Calculated properties

## Sr2CeHfO6 [P21/c]
r2SCAN shifted to the HSE06 gap results
onset of direct absorption at 1 per μm: 4.60 eV
calculated onset above band gap: 0.28 eV
onset of direct absorption at 10 per μm: 4.67 eV
direct absorption at 589 nm: 0.00 per μm
efficiency of an ideal solar cell 0.5 μm thick by direct absorption: 0.0 %

## CaInVF6 [P312, No. 149]
r2SCAN+U results
hole mass (in the ab plane): 3.6 m_e
hole mass (along c): 2.1 m_e